Ba2FeRuO6 (space group Fm-3m, No. 225), 600 K / r2SCAN+U / κ_lat 3.0 W/mK / isotopically pure lattice thermal conductivity 3.0 W/mK / κph with boundary scattering for 100 nm grains 2.6 W/mK / lattice thermal diffusivity 1.0 mm²/s / isochoric heat capacity per unit volume 3.04 MJ/(m³ K) / mode-heat-capacity-weighted average anharmonic linewidth as a percentage of frequency 6.2
ZnCoGeO4 (space group P4_122, No. 91), 600 K / r2SCAN+U / phonon thermal conductivity along the a axis 7.5 W/mK / lattice thermal conductivity along the b axis 7.5 W/mK / c-axis lattice thermal conductivity 7.9 W/mK
orthorhombic Mo2C, 600 K / r²SCAN (remark: metallic, and in good metals electrons carry most of the heat; by r2SCAN, their part is 22 W/(m K) at 300 K; the lattice part leaves out scattering by electrons, so may be too high) / κ_lat 11 W/mK / isotopically pure lattice thermal conductivity 14 W/mK / κph with boundary scattering for 100 nm grains 7.9 W/mK / lattice thermal diffusivity 3.6 mm²/s / isochoric heat capacity per unit volume 3.11 MJ/(m³ K) / mode-heat-capacity-weighted average anharmonic linewidth as a percentage of frequency 0.39
MgHfNi2Bi2 (space group I-42d, No. 122), 300 K / r²SCAN / κ_lat 7.3 W/mK / isotopically pure lattice thermal conductivity 7.3 W/mK / κph with boundary scattering for 100 nm grains 4.2 W/mK / lattice thermal diffusivity 3.7 mm²/s / isochoric heat capacity per unit volume 1.99 MJ/(m³ K) / mode-heat-capacity-weighted average anharmonic linewidth as a percentage of frequency 0.78
Sr3Te2Se (space group Immm), at 600 K / r2SCAN+rVV10 / phonon thermal conductivity along the a axis 2.7 W/mK / lattice thermal conductivity along the b axis 3.1 W/mK / c-axis lattice thermal conductivity 2.7 W/mK
InGeWO6 (space group P4_2nm, No. 102), 300 K / r2SCAN+U / phonon thermal conductivity along the a axis 15 W/mK / lattice thermal conductivity along the b axis 15 W/mK / c-axis lattice thermal conductivity 15 W/mK
Sm3(BO3)S3 (space group P-1), at 600 K / r²SCAN / phonon thermal conductivity along the a axis 1.9 W/mK / lattice thermal conductivity along the b axis 1.5 W/mK / c-axis lattice thermal conductivity 1.7 W/mK
dolomite-type SrSn(BO3)2, 300 K / r²SCAN / phonon thermal conductivity along the a axis 8.8 W/mK / lattice thermal conductivity along the b axis 8.8 W/mK / c-axis lattice thermal conductivity 5.2 W/mK